{"formula": "rhombohedral NpHICl", "sg": "R3m, No. 160", "xc": "r²SCAN+rVV10 shifted to the HSE06 gap", "refractive index at 589 nm (across c)": 2.21, "refractive index at 589 nm (along c)": 2.12}
{"formula": "tetragonal Tl2PaNpO6", "sg": "I4/mmm, No. 139", "xc": "r²SCAN shifted to the HSE06 gap", "refractive index at 589 nm (across c)": 2.31, "refractive index at 589 nm (along c)": 2.27}